At the r²SCAN level, Pb in place of Ge or Si at the interface of Ge on Si(110) (1.59×10¹⁴ per cm²) shows an E_seg (from bulk Si) of 0.00 eV, an E_seg (from bulk Ge) of -0.01 eV, a partitioning energy (bulk Ge minus bulk Si) of 0.01 eV and a band offset shift (Ge − Si) of -0.01 eV.
At the r²SCAN level, Sb in place of Ge or Si at the interface of Si0.75Ge0.25 on Si(110) (0.6×10¹⁴ per cm²) (remark: the alloy is an ordered stand-in) shows an E_seg (from bulk Si) of -0.02 eV and a segregation energy from bulk Si0.75Ge0.25 of 0.02 eV.